Simulation summary

Formula; Symmetry; Case; Theory; Remark; Result; measured
HfAuCuZn; #216; -; r²SCAN; -; "DOS near EF (about ±0.2 eV) 0.336 states/eV per atom; average Fermi velocity 6.269 10⁵ m/s"; -
NbCoSi; #62; electrons as charge carriers; r2SCAN + spin-orbit coupling; The undoped crystal's own electrons and holes change the coefficient by 10 μV/K or more up to 10²¹ per cm³ at 300 K, up to 10²¹ at 600 K and up to 10²¹ at 900 K, and the second set's often at heavier doping and lower temperature too. Those values, of which some even have their sign reversed, hang on the overlap, and on giving electrons and holes the same relaxation time; "thermopower S with 1e+18 carriers/cm³ at 300 K 9 μV/K; thermopower S with 1e+19 carriers/cm³ at 300 K 9 μV/K; thermopower S with 1e+20 carriers/cm³ at 300 K 9 μV/K; thermopower S with 1e+21 carriers/cm³ at 300 K -2 μV/K"; -
K₃LiMg₂Mn₂Zn₇P₈Te; #8; -; r²SCAN; -; "elastic shear modulus 32 GPa; Young's modulus 78 GPa"; -
Cu₂GaSbSe₄; #121; -; PBEsol; doubtful: the cell is unstable against strain in DFT; "elastic stiffness constant C11 79.86 GPa; elastic stiffness constant C12 62.14 GPa; elastic stiffness constant C13 54.52 GPa; elastic stiffness constant C33 69.30 GPa; elastic stiffness constant C44 -27.51 GPa"; -
Ca₃RhZn; #59; -; r²SCAN; -; "C44 2.4 GPa; C55 25.0 GPa; C66 30.0 GPa"; -
CrV2S4; C2/m; -; HSE06; -; "minimum electron effective mass m*e,min over all directions 0.90 mₑ; largest principal electron effective mass 1.6 mₑ; electron density-of-states effective mass 1.2 mₑ; conduction band effective density of states Nc at 300 K 3.5e+19 cm^-3; hole effective mass 0.84 mₑ; smallest eigenvalue of the hole effective mass tensor 0.54 mₑ"; -
sodium phosphate dibasic (Na₂HPO₄); #4; -; HSE06; -; calculated energy band gap 6.76 eV; -
orthorhombic lanthanum rhodium oxide; -; -; HSE06; -; "calculated lowest direct bandgap 2.13 eV; calculated E_gap with SO coupling 2.11 eV"; band gap = 1.35 eV, band gap = 1.6 eV (perovskite, approximate value)